formula, space group, system, method, remark, result
monoclinic C₁₇H₁₅N₂O₂, Cc, -, r2SCAN+rVV10, -, m_e* (DOS) 8.0 m0; effective density of states in the conduction band at 300 K 5.6e+20 per cm³; energy separation to the next conduction band of the same spin 0.00 eV; energy distance to the bottom of the conduction band of opposite spin 1.28 eV; m_h* 15 m0; density-of-states mass m_d* for holes 4.9 m0
triclinic Co₂Fe₃P₆TeO₂₄, P1, -, HSE06 hybrid DFT, -, calculated direct band gap 2.15 eV; calculated E_g (with SOC) 1.31 eV
orthorhombic BaSi₆ON₈, Imm2, La incorporated on the Ba sublattice, r2SCAN with HSE06 band edges, further charges may be stable, number of unpaired spins in charge state +1 0.00; number of unpaired spins in charge state 0 1
Ni3Ga7, Im-3m, -, r2SCAN meta-GGA, -, G-modulus 63.3 GPa; E 161 GPa; Poisson's ratio σ 0.27; crystallographic density D_x 7.54 g/cm³; K 118 GPa; universal anisotropy index A^U 0.30
Sr2SnSi2, Cmmm, -, r2SCAN meta-GGA, -, DOS at E_F with SOC 0.30 per eV per atom
tetragonal HfTi₂InN, P4/mmm, -, r2SCAN meta-GGA, "metallic, and in good metals electrons carry most of the heat", Pugh's ductility index (B/G) 2.54; longitudinal wave velocity 5.29 km/s; transverse sound velocity 2.69 km/s; average sound velocity 3.01 km/s; θ_D 358 K; κ_min 0.95 W/m·K
(101̄1)-oriented rhombohedral Sr₆Ni₅O₁₅ surface, R32, "terminated by O over O and SrNi, from the bulk band edges", HSE06 hybrid DFT, -, surface IP 5.5 eV
ZrFe4Si2, Pnnm, -, r2SCAN meta-GGA, -, volume per atom 13 Å³ per atom
Zn2GeSiN4, I-4, "Li on Zn's site, site 2c at 0 0.5 0.25", r2SCAN with HSE06 band edges, further charges may be stable, "zero-phonon line energy E_ZPL for capture of an electron by the defect with charge 0 3.27 eV; lattice relaxation energy for electron capture by the 0 charge state 0.67 eV; average phonon energy for electron capture in charge state 0 69 meV; HR factor S, lower limit (e⁻ capture, charge state 0) 9.7; classical energy barrier to non-radiative electron capture by the defect in charge state 0 2.51 eV; luminescence peak if a centre of charge 0 captures an electron radiatively 2.60 eV"
tetragonal GdPdAuSi₂, I4̄m2, -, r2SCAN meta-GGA, -, average QTAIM atomic volume of Gd 17.3 Å³; average QTAIM atomic volume of Pd 18.7 Å³; average QTAIM atomic volume of Au 21.6 Å³; average QTAIM atomic volume of Si 15.7 Å³
triclinic C₂H₆Cl₃O₂Ta, P1̄, -, r2SCAN + spin-orbit coupling, -, band gap E_g including spin-orbit coupling (r2SCAN) 3.51 eV
orthorhombic SrMnO(BO₃), Pnma, at 300 K, r2SCAN+U, -, lattice thermal conductivity (k_L) 3.3 W/m·K; κ_L (isotopically pure) 3.4 W/m·K; κ_ph with boundary scattering for 100 nm grains 2.5 W/m·K; thermal diffusivity of the lattice 1.3 mm²/s; heat capacity at constant volume (C_v) 2.41 MJ/(m³ K); heat-capacity-weighted mean anharmonic linewidth relative to frequency (%) 2.8